Sn4SeS3 (#1) | rev-vdW-DF2 | volume of the conventional unit cell (16 atoms): 403.8 Å³
PbGeO4 (#65) | SevenNet-0 (machine-learned potential) | volume of the conventional unit cell (Z = 2): 145.1 Å³ | volume per atom: 12.09 Å³
SnCdSTe (#59) | MACE-MPA-0 (machine-learned potential) | volume of the conventional unit cell: 215.6 Å³ | number of atoms in the cell: 8
InAl2N2Sb (#156) | PET-OMAD-S (machine-learned potential) | volume of the conventional unit cell: 101.6 Å³ | number of atoms in the cell: 6 | volume per atom: 16.93 Å³